We ran r²SCAN on Cs<sub>3</sub>AsF<sub>7</sub> (P4/mbm, No. 127) and found that its hole mass (along c) is 19 m_e. We ran r²SCAN+U on Al<sub>2</sub>FeO<sub>4</sub> (Imma, No. 74) and found that its nearest neighbours (Al–O) is 1.78 Å and its nearest neighbours (Fe–O) is 2.07 Å. We ran r²SCAN on Fe<sub>2</sub>Ca<sub>2</sub>As<sub>2</sub>N (C2/m, No. 12) and found that its theoretical band gap is 0.33 eV. When Co<sub>2</sub>MoNbSi<sub>2</sub> (Pmn2<sub>1</sub>, No. 31) is calculated with TM (remark: doubtful: it includes the strain energy of another functional's geometry), the formation energy is -0.72 eV/atom. We ran r²SCAN on GaMoVC (P6<sub>3</sub>mc, No. 186) and found that its reflectance (450 nm) is 51 %, its reflectance (550 nm) is 47 %, its reflectance (633 nm) is 42 % and its reflectance (650 nm) is 42 %. We ran HSE on PtPdSe<sub>4</sub> (P2/m, No. 10) and found that its theoretical layer band gap is 1.17 eV. We ran DD-RSH-CAM with spin-orbit coupling on AlCa<sub>3</sub>As<sub>3</sub> (Pnma, No. 62) and found that its theoretical band gap is 1.39 eV. We ran r²SCAN on BaSiF<sub>6</sub> (Fm-3m, No. 225) and found that its lowest optical phonon at the zone centre (negative if imaginary) is -31.64 cm⁻¹, its mean electronic relative permittivity is 1.747, its long-wavelength refractive index (mean over directions) is 1.322 and its birefringence (extraordinary less ordinary index) is 0.000. When Hf<sub>5</sub>SrRa<sub>4</sub>O<sub>15</sub> (R-3m, No. 166) is calculated with r²SCAN, the bulk modulus is 169 GPa. We ran r²SCAN on KSbO3-type Ru<sub>3</sub>Bi<sub>3</sub>O<sub>11</sub> and found that its Curie Weiss temperature is -303 K. When the Ga<sub>0.875</sub>In<sub>0.125</sub>As/MgS heterojunction grown on GaAs(110) is calculated with HSE06 + SOC, the hole barrier from the first layer into the second is 2.727 eV, the theoretical first layer's gap is 1.108 eV and the theoretical second layer's gap is 4.532 eV. When the (11-22) surface of Ta2Ni3Ge (P63/mmc) is calculated with r²SCAN, the work function is 4.42 eV.